Simulation summary

r2SCAN+rVV10 gives MgO5SiTe in C2/c, no. 15 a density of 4.19 g/cm³ and a cohesive energy of 5.29 eV/atom.
r2SCAN+U+rVV10 predicts that CuNi4O5 in P-1 has a shear modulus of 96 GPa and a Young's modulus of 250 GPa.
r2SCAN+rVV10 gives C11H7O3Re in P-1, no. 2 a nearest neighbours (H–C) of 1.08 Å, a nearest neighbours (C–O) of 1.16 Å, a nearest neighbours (C–C) of 1.35 Å and a nearest neighbours (Re–C) of 1.90 Å.
GGA-PBEsol predicts that Pt2Mo-type MoNi2 (-3% biaxial strain in the (001) plane) (remark: without LO-TO splitting) has a highest zone-center phonon of 288 cm-1.
r2SCAN+U shifted to the HSE06 gap predicts that Rb3Hg2NiF9 in P-3m1 has an onset of direct absorption at 1 per μm of 4.28 eV, a calculated onset above band gap of 1.30 eV, an onset of direct absorption at 10 per μm of 5.32 eV, a direct absorption at 589 nm of 0.00 per μm and an efficiency of an ideal solar cell 0.5 μm thick by direct absorption of 0.2 %.
r2SCAN meta-GGA predicts that MoNb6Ru5 in Immm, no. 71 has an interband ε2 (0.5 eV) of 115, an interband ε2 (0.75 eV) of 65, an interband ε2 (1 eV) of 40, an interband ε2 (1.25 eV) of 31, an interband ε2 (1.5 eV) of 29 and an interband ε2 (2 eV) of 34.
r2SCAN meta-GGA gives ZrTi2N3 in I4/mmm (-1.5% uniaxial strain along [110]) a lattice constant a of 3.084 Å, a lattice constant c of 13.17 Å, a density of 6.072 g/cm³, a mean distance to the nearest neighbour of 2.094 Å, a shortest distance from Zr to its first shell of neighbours of 2.160 Å and a longest distance from Zr to its first shell of neighbours of 2.229 Å.
r2SCAN+rVV10 gives a film of Pd(111) on Pt2Si(112) a work of separation of 3.37 J/m², a work of adhesion (at most twice the metal's surface energy) of 3.37 J/m² and a spacing of 1.99 Å.
r2SCAN+rVV10 predicts that Fm-3m CdF2(111) on C2/c LuNbO4(22-1) has a work of separation of 1.93 J/m², a shortest distance across of 2.18 Å and an interface dipole of -0.607 eV.
r2SCAN meta-GGA gives CdMg2S5Zn2 in I-4m2, no. 119 a highest phonon frequency of 416 cm-1, a mean phonon frequency of 218 cm-1, a Debye temperature of the mean phonon frequency of 419 K, a widest phonon gap of 16 cm-1, a zero point energy of 40.6 meV/atom and an isochoric specific heat at 298 K of 0.495 J/(g K).
r2SCAN meta-GGA gives BIr3Mg3Ni2 in P-62m, no. 189 a width of hyperbolic range of 0.00 eV and a mean interband ε2 from 800 to 2500 nm of 39.
r2SCAN meta-GGA gives CCo2GeSnY2 in Cm, no. 8 a shear modulus of 56.5 GPa, a Young's modulus of 144 GPa, a Poisson ratio of 0.27, a density of 6.83 g/cm³, a hydrostatic bulk modulus of 105 GPa and a universal anisotropy index of 0.65.